We ran r2SCAN on ZrTi2PdN in P4/mmm, #123 and found that its C11 is 348 GPa, its C12 is 106 GPa, its C13 is 99.3 GPa, its C33 is 354 GPa, its C44 is 78.9 GPa and its C66 is 68.4 GPa.
When KEr2CuSe4 in Cmcm is calculated with r2SCAN, the C44 is 21.8 GPa, the C55 is 27.9 GPa and the C66 is 41.0 GPa.
We ran r2SCAN on YCu3Pt4O12 in Im-3, #204 and found that its C11 is 313 GPa, its C12 is 182 GPa and its C44 is 43.8 GPa.
When Rb3MnF7 in P4/mbm, #127 is calculated with r2SCAN+U, the C11 is 36.3 GPa, the C12 is 27.9 GPa, the C13 is 22.5 GPa, the C33 is 59.6 GPa, the C44 is 21.3 GPa and the C66 is 20.0 GPa.